Calculated properties

* Y2CrO6 in I-42m: DFT (r2SCAN) (remark: without LO-TO splitting) highest zone-center phonon frequency 980 cm⁻¹
* Al4P2BiSb in P-4m2: PET-OMAD-S (machine-learned potential) bulk modulus 61 GPa